Computed values

O<sub>4</sub>Y<sub>2</sub>Zn in C2/m, No. 12, O interstitial / r2SCAN with HSE06 band edges / trap level E<sub>t</sub> − E<sub>v</sub> (0/+2) 0.48 eV / trap depth E<sub>c</sub> − E<sub>t</sub> (0/+2) 4.15 eV / trap level E<sub>t</sub> − E<sub>v</sub> (-2/-1) 1.51 eV / trap depth E<sub>c</sub> − E<sub>t</sub> (-2/-1) 3.12 eV
B<sub>10</sub>O<sub>21</sub>Pb<sub>6</sub> in P-1, No. 2, vacancy on the O sublattice, on the 2i (0.35, 0.42, 0.2) site / r2SCAN with HSE06 band edges (remark: further charges may be stable) / trap level E<sub>t</sub> − E<sub>v</sub> (0/+2) 3.05 eV / trap depth E<sub>c</sub> − E<sub>t</sub> (0/+2) 1.31 eV
ErCuS2 in Pnma, interstitial H / DD-RSH-CAM (remark: 4f levels left out) / trap level E<sub>t</sub> − E<sub>v</sub> (-1/+1) 1.97 eV / trap depth E<sub>c</sub> − E<sub>t</sub> (-1/+1) 1.08 eV
Sc<sub>3</sub>Se<sub>6</sub>Y in P2<sub>1</sub>/m, No. 11, Mn substitutional on Sc, Wyck. 2e, frac. coords [0.71, 0.25, 0.98] / HSE06 hybrid DFT / trap level E<sub>t</sub> − E<sub>v</sub> (0/+1) 0.00 eV / donor ionization energy (0/+1) 1.17 eV / acceptor ionization energy (-1/0) 0.32 eV / trap depth E<sub>c</sub> − E<sub>t</sub> (-1/0) 0.85 eV
amorphous Al2O3, Au on Al's site, mean over sites / r2SCAN meta-GGA (remark: the same calculation in HSE06 failed its lab check; a learned potential made the glass) / trap level E<sub>t</sub> − E<sub>v</sub> (0/+1) 0.06 eV / acceptor ionization energy (-1/0) 1.64 eV / trap level E<sub>t</sub> − E<sub>v</sub> (-2/-1) 2.08 eV / trap level E<sub>t</sub> − E<sub>v</sub> (-2/0) 1.86 eV
Mg<sub>2</sub>Na<sub>14</sub>Te<sub>9</sub> in P-3, No. 147, Co substitutional on Mg / HSE06 hybrid DFT / acceptor ionization energy (-1/0) 2.68 eV / trap depth E<sub>c</sub> − E<sub>t</sub> (-1/0) 0.35 eV
GaAs (gallium arsenide), As-S pair (As<sub>Ga</sub>–S<sub>As</sub>) / HSE06 hybrid DFT (remark: at or just beyond a band edge in HSE06) / trap level E<sub>t</sub> − E<sub>v</sub> (-1/+1) 1.41 eV / trap depth E<sub>c</sub> − E<sub>t</sub> (-1/+1) -0.06 eV
Ca<sub>5</sub>Ge<sub>3</sub>O<sub>11</sub> in P-1, No. 2, Ca interstitial / r2SCAN with HSE06 band edges (remark: further charges may be stable) / trap level E<sub>t</sub> − E<sub>v</sub> (0/+2) 3.65 eV / trap depth E<sub>c</sub> − E<sub>t</sub> (0/+2) 1.54 eV
α-quartz SiO2 in P3221, Zr on Si's site next to interstitial Li / r2SCAN meta-GGA / trap level E<sub>t</sub> − E<sub>v</sub> (0/+1) 5.27 eV
La<sub>4</sub>O<sub>12</sub>Zr<sub>3</sub> in P1, No. 1, O interstitial / r2SCAN with HSE06 band edges (remark: further charges may be stable) / trap level E<sub>t</sub> − E<sub>v</sub> (-2/0) 1.43 eV / trap depth E<sub>c</sub> − E<sub>t</sub> (-2/0) 4.04 eV
Br<sub>2</sub>LaS<sub>2</sub>Sb in P2<sub>1</sub>/c, No. 14, Zr substitutional on La, Wyck. 4e, frac. coords [0.38, 0.62, 0.26] / HSE06 hybrid DFT / trap level E<sub>t</sub> − E<sub>v</sub> (0/+1) 2.11 eV / donor ionization energy (0/+1) 0.88 eV / acceptor ionization energy (-1/0) 2.75 eV / trap depth E<sub>c</sub> − E<sub>t</sub> (-1/0) 0.24 eV
olivine-type calcium orthogermanate, vacancy on the O sublattice, 8d: 0.16, 0.54, 0.28 / HSE06 hybrid DFT (remark: further charges may be stable) / trap level E<sub>t</sub> − E<sub>v</sub> (0/+2) 2.70 eV / trap depth E<sub>c</sub> − E<sub>t</sub> (0/+2) 2.79 eV